Calculated properties

r²SCAN gives spinel In2MgSe4 a r²SCAN bandgap excluding SOC of 1.55 eV.
r2SCAN+U predicts that PuMn2CaO6 (space group Cm, monoclinic) has a theoretical electronic band gap of 0.00 eV.
r²SCAN predicts that Lu2Cl3I3 (space group P-6, hexagonal) has a lowest zone-center optical phonon frequency (negative if imaginary) of 28.53 cm⁻¹, a ⟨ε∞⟩ of 3.550 and a zero-frequency electronic refractive index (directional average) of 1.884.
r²SCAN predicts that PtBa8P2 (space group C2/m, monoclinic) has a total spin moment (SOC included) of 1.92 μB per formula unit.
SOGGA gives MgSr2I6 (space group C2/m, monoclinic) a ⟨ε∞⟩ of 3.749 and a zero-frequency electronic refractive index (directional average) of 1.936.
r2SCAN+rVV10 predicts that ErAuSn (110) (F-43m) on an InGaAs2 (112) (P-4m2) [zincblende (110)] substrate has a W_sep of 1.47 J m-2, a closest atomic contact across the interface of 2.59 angstrom and a dipole-induced potential shift at the interface of -0.43 eV.
r²SCAN gives beta-Rb2CO3 (space group Pnma) a mean Bader charge on rubidium atoms of 0.88 e, a mean Bader charge on carbon atoms of 2.30 e and a mean Bader charge on oxygen atoms of -1.35 e.
r²SCAN gives Zn5Rb2As4 (space group Cmcm, orthorhombic) a splitting of the top two valence bands of 0.00 eV.
r²SCAN gives CoZrSi3 (space group Cmmm, orthorhombic) a size of the Co NMR quadrupolar coupling CQ of 17.6 MHz and a highest Co NQR frequency of 3.75 MHz.
r2SCAN + SOC predicts that p-type transport in Cs3TaO8 (space group I-42m, tetragonal) (remark: The holes are so heavy that they may hop rather than move in bands, which the calculation assumes) has a thermopower at 300 K for a doping level of 1e+18 cm⁻³ of 762 uV/K, a thermopower at 300 K for a doping level of 1e+19 cm⁻³ of 564 uV/K, a thermopower at 300 K for a doping level of 1e+20 cm⁻³ of 366 uV/K and a thermopower at 300 K for a doping level of 1e+21 cm⁻³ of 170 uV/K.
r2SCAN+rVV10 predicts that SnY3Se2 (space group Immm, orthorhombic) has a CIE 1976 lightness of 65, an a* (CIELAB colour) of 0.00, a b* value of -2 and a CIE 1976 a,b chroma of 2.
GGA-PBEsol predicts that Sn3Ge5 (space group P-4m2, tetragonal) (+1.5% biaxial strain in the (110) plane, other dimensions held) has a lowest zone-center optical phonon frequency (negative if imaginary) of 48.15 cm⁻¹.
r²SCAN predicts that Ag5Ga3 (space group P-4m2) has a partial DOS of Ag 4d states at EF per eV and Ag atom of 0.055, a partial DOS of Ga 4s states at EF per eV and Ga atom of 0.12 and a partial DOS of Ga 4p states at EF per eV and Ga atom of 0.39.
r2SCAN+rVV10 with HSE06 band edges gives fluorine incorporated on the oxygen sublattice in PdSeO3 (space group C2/m, monoclinic) (site 8j at 0.22 0.31 0.71) a (0/1+) donor level above the valence band of 1.22 eV, a (0/1+) donor level below the conduction band of 0.98 eV, a (1−/0) acceptor level above the valence band of 1.81 eV and a (1−/0) acceptor level below the conduction band of 0.38 eV.
r²SCAN gives Lu2Ba3O5S (space group P4/mmm, tetragonal) an electron DOS effective mass of 0.56 m_e, a conduction-band effective DOS at 300 K of 1.1e+19 cm^-3, a spacing of the two lowest CBs of 0.20 eV, a hole effective mass of 1.6 m_e, a density-of-states mass md* for holes of 4.0 m_e and an effective density of states for holes at T = 300 K of 2e+20 cm^-3.
r²SCAN predicts that ErS/ZnS (001) has an energy per unit interface area of -1.12 J m-2.
MACE-MPA-0 (machine-learned potential) predicts that GaAg2CaS4 (space group I-42m, tetragonal) has a lowest zone-center optical phonon frequency (negative if imaginary) of 27.32 cm⁻¹.
r2SCAN+rVV10 gives MoSe2 (0001) (P6_3/mmc) on a TlBiS2 (01-12) (R-3m) substrate a W_sep of 0.238 J m-2, a closest atomic contact across the interface of 3.26 angstrom and a dipole-induced potential shift at the interface of 0.0300 eV.
r²SCAN predicts that B0.59La0.23Ti0.18O1.59 glass (remark: a learned potential made the glass) has a static dielectric constant ε0 of 12.927.
r²SCAN predicts that Ca4GeS5 (space group I4, tetragonal) (remark: signs depend on the cell's orientation) has a piezoelectric constant d14 of 16.5 pC/N, a piezoelectric constant d15 of -41.6 pC/N, a piezoelectric constant d31 of -1.3 pC/N and a piezoelectric constant d33 of -0.5 pC/N.
HSE06 + SOC predicts that electrons in the conduction band of M'-TaYO4 (space group P2/c, monoclinic) has a thermopower at 600 K for a doping level of 1e+18 cm⁻³ of -718 uV/K, a thermopower at 600 K for a doping level of 1e+19 cm⁻³ of -520 uV/K, a thermopower at 600 K for a doping level of 1e+20 cm⁻³ of -324 uV/K and a thermopower at 600 K for a doping level of 1e+21 cm⁻³ of -144 uV/K.
r²SCAN predicts that AlAg2SrSi (space group Imm2, orthorhombic) has a 4d-projected electron count per Ag site in the occupied bands of 9.8, an Ag 4d-band center vs. EF (occupied states) of -5.28 eV, a 3p-projected electron count per Al site in the occupied bands of 2.5, an Al 3p-band center vs. EF (occupied states) of -3.02 eV, a 3p-projected electron count per Si site in the occupied bands of 3.5 and a Si 3p-band center vs. EF (occupied states) of -2.81 eV.
r²SCAN gives CaY2Se3 (space group Immm) a partial DOS of Ca 3d states at EF per eV and Ca atom of 0.24, a partial DOS of Y 4d states at EF per eV and Y atom of 0.85 and a partial DOS of Se 4p states at EF per eV and Se atom of 0.065.
r²SCAN gives BaSrCu2O4 (space group P4/mmm) a convex hull distance ΔE_hull of 36 meV atom⁻¹, a cohesive energy (E_coh) of 4.74 eV atom⁻¹ and a volumetric mass density of 6.13 g cm⁻³.